Simulation summary

| Crystal | Symmetry | expt. | Functional | Remark | Result |
|---|---|---|---|---|---|
| (1-11)-oriented triclinic Zn15Hf16RuO48 surface | P1, #1 | - | r²SCAN | perhaps lowered by a distortion | surface energy 1.6 J m-2 |
| monoclinic AgSn5Te6 | C2/m, #12 | - | r²SCAN+rVV10 | - | plasma frequency 2.95 eV; √⟨v_F²⟩ 4.90 ×10⁵ m/s; interconnect figure of merit ρλ 30.1 ×10⁻¹⁶ Ω m²; lowest plasma frequency ωp 2.79 eV; Drude plasma energy (maximum over directions) 3.20 eV; product of resistivity and electron mean free path along the most favourable axis 25.5 ×10⁻¹⁶ Ω m² |
| orthorhombic MoNi6Zn | Pmm2, #25 | - | r²SCAN | - | imaginary part of the interband dielectric function at 3 eV 16; imaginary part of the interband dielectric function at 5 eV 6.6 |
| rhombohedral lithium niobate | R3, #146 | LiNbO3 (R3c): electronic permittivity 4.5 (single crystal, at 1060 nm, square of refractive index at 1.06 um) | HSE | - | ion-clamped dielectric constant 4.61; frequency of the lowest Γ-point optical mode 97 cm^-1; highest Γ-point phonon frequency including LO–TO splitting 906 cm^-1 |